With r²SCAN, we obtain for Au6ZnIn (space group Fmmm) a colour CIELAB (L*) of 90, a colour CIELAB (a*) of -3, a colour CIELAB (b*) of 21 and a colour CIELAB (C*) of 21.
With r²SCAN, we obtain for Sc2Rh5Te (space group Pbam) a colour CIELAB (L*) of 81, a colour CIELAB (a*) of -2, a colour CIELAB (b*) of 4 and a colour CIELAB (C*) of 4.